First-principles data

compound  symmetry  theory  result
TaWGe4  Cmmm  DFT (PBEsol)  unit-cell volume 184.7 Å³; number of formula units Z 2
SnGeS4  P-3m1  rev-vdW-DF2  unit cell volume (6 atoms) 128.3 Å³
KNbH3  Pm-3m  DFT (PBEsol)  unit cell volume (5 atoms) 60.30 Å³
BaZrSe2S  Pnma  r²SCAN+rVV10  conventional cell volume 526.0 Å³; number of atoms in the cell 20